trigonal SrNpVO6 (No. 149)
functional: r2SCAN+U
volume: 15 A^3/atom

rhombohedral Ru2CuAl4 (No. 166)
functional: SevenNet-0 (machine-learned potential)
ΔEf: -0.5 eV per atom

orthorhombic BaIn2S2Se2 (No. 66)
functional: SCAN
remark: doubtful: it includes the strain energy of another functional's geometry
ΔEf: -1.3 eV per atom

La2IrCu2 (C2/m)
functional: r2SCAN
average La Bader charge: 1.39 e
average Ir Bader charge: -1.51 e
average Cu Bader charge: -0.63 e

GdAgGe (P-62m)
functional: r2SCAN
elastic constant C11: 146 GPa
elastic constant C12: 49.0 GPa
elastic constant C13: 62.0 GPa
elastic constant C33: 153 GPa
elastic constant C44: 63.7 GPa

tetragonal Y2FeAg (No. 123)
functional: LDA
calculated electronic band gap: 0.0 eV

Pd5Pt2 (C2/m)
functional: r2SCAN
bulk elastic modulus: 202 GPa

monoclinic NaAgV2O4F4 (No. 13)
functional: r2SCAN
r2SCAN Boltzmann-transport lattice thermal conductivity κl along the best-conducting direction at 300 K: 2.49 W m-1 K-1
relative increase in r²SCAN κ_lat at T = 300 K on removing phonon-isotope scattering: 0.12 %

La2ScInO6 (C2/m)
functional: G0W0+BSE
remark: doubtful
binding energy of the lowest Q = 0 exciton: 0.495 eV
lowest bright exciton energy: 5.577 eV
refractive index at λ = 589 nm from the Bethe–Salpeter equation: 2.178

hexagonal CaGaSn (No. 194), conduction-band electrons
functional: HSE06 with spin–orbit coupling
thermopower S with 1e+18 carriers/cm³ at 600 K: -24 μV K⁻¹
thermopower S with 1e+19 carriers/cm³ at 600 K: -24 μV K⁻¹
thermopower S with 1e+20 carriers/cm³ at 600 K: -27 μV K⁻¹
thermopower S with 1e+21 carriers/cm³ at 600 K: -35 μV K⁻¹

orthorhombic SiAs2 (Pbam), C on As's site, site 4h at 0.05 0.89 0.5
functional: r2SCAN+rVV10 with HSE06 band edges
number of unpaired electrons in the 0 charge state: 1
number of unpaired electrons in the -1 charge state: 0.00

monoclinic Zr2(PO4)2(SeO4) (No. 9)
functional: HSE06
calculated electronic band gap: 5.4 eV